DFT results

r2SCAN run on Li3Mg2USe6 [C2/m] finished: U 6d PDOS per atom integrated over occupied states = 2.7, U 5f PDOS per atom integrated over occupied states = 2.9, occupied U 5f band center relative to the valence band maximum = -0.58 eV, Se 4p PDOS per atom integrated over occupied states = 4.9, occupied Se 4p band center relative to the valence band maximum = -1.72 eV
r2SCAN+U run on K2CaCu6O2(AsO4)4 [C2] finished: E_hull = 0.0 meV/atom, ρ_calc = 4.30 g/cm3
r2SCAN with HSE06 band edges run on B-Ta2O5, point defect Zn_Ta (remark: further charges may be stable) finished: number of unpaired spins in charge state +2 = 1, number of unpaired spins in charge state +1 = 0.00, number of unpaired spins in charge state -3 = 0.00
r2SCAN run on LuNbOs2 [P4/mmm], 189Os Mössbauer effect finished: Os IS (vs. 189Ir source) = -0.88 mm/s
HSE06 run on CoGa2S4 [I-42m] finished: theoretical min. direct gap = 3.20 eV
r2SCAN run on InGa2Sn2 [P4/mbm] finished: ε2^inter(3 eV) = 7.3, ε2^inter(5 eV) = 1.5
r2SCAN+D3 run on LiV3O8 [P2_1/m] (remark: the highest polar mode's) finished: Γ-point TO mode frequency = 1054 cm^-1
r2SCAN+rVV10 run on cubic ZrOS (110) grown on tetragonal BaSrTi2O6 (100) [perovskite (110)] finished: work of separation (WoS) = 1.55 J/m², shortest film–substrate distance = 2.18 Å, interfacial dipole = 1.71 eV
r2SCAN shifted to the HSE06 gap + spin-orbit coupling run on orthorhombic CsPbBr3 finished: refractive index na at 589 nm = 2.09, refractive index at 589 nm for light polarized along b = 2.17, n (E ∥ c, λ = 589 nm) = 2.13
r2SCAN+rVV10 run on BaN [C2/m] finished: magnetic moment per atom = 0.00 μB per atom
BEEF-vdW run on CsAuZrF6 [C2] (remark: doubtful: it relaxed to a cell whose proportions differ from the given one's by over 8%) finished: formation enthalpy = -2.92 eV per atom
r2SCAN + spin-orbit coupling run on TaMn2Pt3 [P4/mmm] finished: MCA constant = 1.19 MJ/m³, magnetic anisotropy energy (MAE) = 0.34 meV per magnetic atom
HSE06 run on CsPt3IrTe2S6 [P-3m1] finished: theoretical min. direct gap = 1.60 eV
r2SCAN run on Rb3IrF7 [Cm] finished: magnetization = 0.056 T
r2SCAN+U run on NiIr2O6 [P42/mnm] finished: Drude plasma energy ħΩ_p = 1.47 eV, RMS Fermi velocity = 1.81 ×10⁵ m/s, electrical resistivity times electron MFP = 46.6 ×10⁻¹⁶ Ω m², lowest plasma frequency ωp = 1.02 eV, ωp,max = 1.65 eV, resistivity–mean free path product along the best axis = 38.7 ×10⁻¹⁶ Ω m²
r2SCAN+rVV10 shifted to the HSE06 gap run on C12H16N2O5S [P-1] finished: threshold energy for direct absorption of 1 per micrometer = 4.75 eV, theoretical E_onset − Eg = 0.18 eV, threshold energy for direct absorption of 10 per micrometer = 4.83 eV, optical absorption coefficient for vertical transitions at a wavelength of 589 nm = 0.00 per μm, ideal PCE at 0.5 μm absorber thickness (direct transitions only) = 0.0 %
r2SCAN run on SrPd2Al9 [P6/mmm] finished: intensity reflection coefficient at 450 nm = 67 %, intensity reflection coefficient at 550 nm = 65 %, intensity reflection coefficient at 633 nm = 64 %, intensity reflection coefficient at 650 nm = 63 %
HSE06 run on PdGeSe3 [C2/m] finished: theoretical min. direct gap = 1.75 eV, theoretical band gap with SOC = 1.63 eV
rVV10 run on W3MoS4Te4 [Cm] finished: harmonic mean of the directional hole effective masses = 1.055 mₑ, isotropic shear modulus μ (Hill approximation) = 25.78 GPa, Young's modulus E in the Hill approximation = 64.36 GPa, Hill-averaged Poisson ratio = 0.248
r2SCAN run on Tl3Cu2MgF9 [P4/mmm] finished: theoretical band gap of the insulating spin channel = 4.50 eV
MACE-MPA-0 (machine-learned potential) run on Ti2FeN [R-3m] (remark: doubtful: it relaxed to a cell whose proportions differ from the given one's by over 8%) finished: minimum optical phonon frequency ω_min at the Γ point (imaginary modes negative) = 121.3 cm^-1
r2SCAN run on Zr2Co3Pt [R-3m] finished: ρ × λ (worst axis) = 16.3 ×10⁻¹⁶ Ω m², transport spin polarization Pt = 14 %
r2SCAN+rVV10 run on Ba3OSe2 [C2/c], 300 K finished: a-axis lattice thermal conductivity = 0.57 W/m·K, lattice thermal conductivity along the b axis = 0.62 W/m·K, c-axis lattice thermal conductivity = 0.67 W/m·K
r2SCAN run on La2MgAu3Sn4 [P-4m2] finished: orbital-resolved DOS at EF for La 5d (eV⁻¹ per La atom) = 0.63, orbital-resolved DOS at EF for La 4f (eV⁻¹ per La atom) = 0.10, orbital-resolved DOS at EF for Au 5d (eV⁻¹ per Au atom) = 0.098, orbital-resolved DOS at EF for Sn 5s (eV⁻¹ per Sn atom) = 0.057, orbital-resolved DOS at EF for Sn 5p (eV⁻¹ per Sn atom) = 0.29